Simulation summary

compound, symmetry, functional, fully quasi-harmonic mean linear thermal expansivity at T = 300 K computed with r2SCAN [×10⁻⁶ K⁻¹], r²SCAN fraction of the positive part of CTE(300 K) compensated by modes with γi < 0 [%]
rhombohedral ScTi3N4, "R-3m, rhombohedral", r2SCAN, 7.6, 0.00